{"formula": "HoBi2RhO6", "sg": "R3", "xc": "HSE", "remark": "4f levels left out", "calculated band gap [eV]": 2.8}
{"formula": "TlAgSe", "sg": "P213", "measured": "TlAgSe (phase not stated): formation enthalpy = -75.8 kJ/mol (298 K, EMF)", "xc": "r2SCAN+rVV10", "formation energy [eV per atom]": -0.2}